Simulation summary

compound  symmetry  theory  remark  result
BrCl3Zr  Pmn21, #31  rVV10  -  volume of the unit cell 317.9 Å³; number of formula units Z 2; volume per atom 31.79 Å³
AgF6S16Sb  C2/c, #15  DFT-LDA  -  volume of the unit cell (Z = 4) 1866 Å³; volume per atom 19.44 Å³
CaAgAs  P63/mmc  DFT (PBEsol)  -  volume of the unit cell (Z = 2) 129.8 Å³; volume per atom 21.63 Å³
Al2GaNSb2  P3m1  DFT (PBE)  doubtful: the cell isn't fully relaxed  volume of the unit cell 143.1 Å³; number of formula units Z 1; volume per atom 23.84 Å³
CaRb7SbTe3  Immm, #71  r²SCAN+rVV10  -  volume of the unit cell (48 atoms) 2327 Å³; volume per atom 48.47 Å³
BrCs2I3Sn  I4mm, #107  hybrid DFT (HSE06)  -  volume of the unit cell (14 atoms) 729.7 Å³
CaF8Zn3  Pm-3m, #221  SevenNet-0 (machine-learned potential)  -  volume of the unit cell 138.8 Å³; number of atoms in the cell 12
Co3Fe3Ge2LiSi2  R3m, #160  PET-OMat-S (machine-learned potential)  -  volume of the unit cell (hexagonal axes) 398.1 Å³; number of formula units Z 3
Mg3NiO4  R-3m  DFT (r2SCAN)  -  volume of the unit cell (hexagonal axes) 221.5 Å³; number of atoms in the cell 24
zinc-blende BeSe  F-43m  GFN1-xTB (tight binding)  -  volume of the unit cell (8 atoms) 136.1 Å³
GeO2  I41/amd, #141  DFT (PBEsol)  -  volume of the unit cell (12 atoms) 126.3 Å³
NNaZn  Cmme, #67  DFT (r2SCAN)  -  volume of the unit cell (Z = 4) 179.8 Å³
S2SnZn  Pmc21, #26  rVV10  -  volume of the unit cell (Z = 2) 207.6 Å³
Ca3Te9Y4  R-3m, #166  r²SCAN+rVV10  -  volume of the unit cell (hexagonal axes) 1613 Å³; number of formula units Z 3; volume per atom 33.60 Å³
ordered Sn0.125Ge0.125Si0.75  P-42m, #111  GFN1-xTB (tight binding)  -  volume of the unit cell 186.4 Å³; number of atoms in the cell 8
AgAu2I3  Cmc21, #36  r²SCAN+rVV10  -  volume of the unit cell 779.3 Å³; number of formula units Z 4; volume per atom 32.47 Å³
fluorite-type H2Lu  Fm-3m, #225  PET-OMAD-S (machine-learned potential)  -  volume of the unit cell (12 atoms) 122.8 Å³
CsBeF3  Pnma  DFT (r2SCAN)  -  volume of the unit cell 365.6 Å³; number of formula units Z 4; volume per atom 18.28 Å³
ClNU  R-3m, #166  r²SCAN+rVV10  -  volume of the unit cell (hexagonal axes, Z = 6) 358.0 Å³
costibite CoSSb  Pmn21, #31  DFT (r2SCAN)  -  volume of the unit cell (Z = 2) 102.1 Å³
Cd5S3Se2  Cm, #8  DFT (PBEsol)  -  volume of the unit cell 522.3 Å³; number of formula units Z 2
C2GaGeW4  P-6m2, #187  DFT (PBEsol)  -  volume of the unit cell 105.0 Å³; number of atoms in the cell 8
LaSbTe  P4/nmm, #129  r²SCAN+rVV10  -  volume of the unit cell 186.3 Å³; number of atoms in the cell 6; volume per atom 31.05 Å³
DyNi6Si4  P-6m2  DFT (r2SCAN)  -  volume of the unit cell (11 atoms) 136.5 Å³